Simulation summary

CdZnSe2 in No. 156; r²SCAN; conventional cell volume: 102.4 Å³; number of formula units Z: 1
WRuP2 in No. 31; PBEsol; conventional cell volume: 109.5 Å³; number of atoms in the cell: 8; volume per atom: 13.69 Å³